SnSbF6 (space group No. 225) | DFT-r2SCAN | formation energy -2.3 eV/atom